| Compound | Space group | Case | Method | Remark | Result |
|---|---|---|---|---|---|
| Cu1 O8 W2 Y1 | P-1 | Nb<sub>W</sub> | HSE06 | further charges may be stable | (0/-) charge transition level above the VBM 0.66 eV; (0/-) charge transition level below the CBM 1.70 eV |
| Al1 In2 Sb3 | I-4m2 | Mn<sub>In</sub> | r2SCAN+rVV10 with HSE06 band edges | - | (0/-) charge transition level above the VBM 0.12 eV; (0/-) charge transition level below the CBM 0.82 eV |
| Ba1 O8 P2 Si1 | C2/m | V<sub>O</sub>, 4i position, fractional coordinates 0.32, 0, 0.88 | HSE06 | further charges may be stable | (2+/0) charge transition level above the VBM 2.71 eV; (2+/0) charge transition level below the CBM 4.68 eV; (0/2-) charge transition level above the VBM 6.86 eV; (0/2-) charge transition level below the CBM 0.54 eV |
| amorphous Hf<sub>33.33</sub>O<sub>66.67</sub> | - | Fe<sub>i</sub>, site-averaged | HSE06 | this method failed its lab check; a learned potential made the glass | (+/0) charge transition level above the VBM 4.74 eV; (+/0) charge transition level below the CBM 0.91 eV |
| ZnO | F-43m | Tm on Zn's site | r2SCAN with HSE06 band edges | further charges may be stable; 4f levels left out | (+/0) charge transition level above the VBM 2.37 eV; (+/0) charge transition level below the CBM 0.03 eV |
| LiTaO3 | Pnma | Ta on Li's site | r2SCAN with HSE06 band edges | further charges may be stable | (4+/3+) charge transition level above the VBM 3.13 eV; (4+/3+) charge transition level below the CBM 1.11 eV; (3+/2+) charge transition level above the VBM 3.64 eV; (3+/2+) charge transition level below the CBM 0.60 eV |
| α-Si<sub>3</sub>N<sub>4</sub> | - | P<sub>i</sub> | r2SCAN with HSE06 band edges | further charges may be stable | (0/-) charge transition level above the VBM 3.51 eV; (0/-) charge transition level below the CBM 2.63 eV; (-/3-) charge transition level above the VBM 4.92 eV; (-/3-) charge transition level below the CBM 1.21 eV |
| Hf1 O4 Sn1 | Cmmm | H<sub>i</sub> | HSE06 | - | (+/0) charge transition level above the VBM 4.10 eV; (+/0) charge transition level below the CBM 0.02 eV |
| 4H-SiC | - | Sr<sub>Si</sub>, on the 2a site, fractional coordinates 0, 0, 0 | HSE06 | - | (2+/+) charge transition level above the VBM 0.35 eV; (2+/+) charge transition level below the CBM 2.79 eV; (+/0) charge transition level above the VBM 0.81 eV; (+/0) charge transition level below the CBM 2.33 eV; (0/-) charge transition level above the VBM 1.20 eV; (0/-) charge transition level below the CBM 1.95 eV |
| wurtzite AlN | P63mc | N on Al's site | DD-RSH-CAM | - | (2+/+) charge transition level above the VBM 1.80 eV; (2+/+) charge transition level below the CBM 4.67 eV; (+/0) charge transition level above the VBM 3.09 eV; (+/0) charge transition level below the CBM 3.38 eV; (0/-) charge transition level above the VBM 3.23 eV; (0/-) charge transition level below the CBM 3.24 eV |
| F1 N1 Sr2 | Fd-3m | V<sub>N</sub> | r2SCAN with HSE06 band edges | - | (3+/2+) charge transition level above the VBM 0.10 eV; (3+/2+) charge transition level below the CBM 2.34 eV; (2+/+) charge transition level above the VBM 1.31 eV; (2+/+) charge transition level below the CBM 1.14 eV |
| Ba3 P3 Sn1 | P2<sub>1</sub>/c | S<sub>P</sub>, 4e site (0.26, 0.7, 0.87) | r2SCAN+rVV10 with HSE06 band edges | - | (+/-) charge transition level above the VBM 0.90 eV; (+/-) charge transition level below the CBM 0.48 eV |
| Be2 S3 Zn1 | Fdd2 | S<sub>Zn</sub> | HSE06 | further charges may be stable | (2+/+) charge transition level above the VBM 0.20 eV; (2+/+) charge transition level below the CBM 3.90 eV; (+/0) charge transition level above the VBM 0.83 eV; (+/0) charge transition level below the CBM 3.27 eV; (0/2-) charge transition level above the VBM 2.26 eV; (0/2-) charge transition level below the CBM 1.84 eV |
| Mg2 N2 Sr1 | P-3m1 | Al<sub>Mg</sub> | r2SCAN with HSE06 band edges | - | (+/0) charge transition level above the VBM 2.90 eV; (+/0) charge transition level below the CBM 0.01 eV |
| LiVO2(TeO3) | P212121 | Sb on Te's site | HSE06 | - | (+/-) charge transition level above the VBM 1.85 eV; (+/-) charge transition level below the CBM 2.17 eV |
| Al1 Ca3 N3 | P2<sub>1</sub>/c | V<sub>N</sub>, 4e site (0.34, 0.07, 0.68) | r2SCAN with HSE06 band edges | - | (3+/2+) charge transition level above the VBM 0.46 eV; (3+/2+) charge transition level below the CBM 3.18 eV; (2+/+) charge transition level above the VBM 1.30 eV; (2+/+) charge transition level below the CBM 2.34 eV; (+/0) charge transition level above the VBM 3.16 eV; (+/0) charge transition level below the CBM 0.48 eV |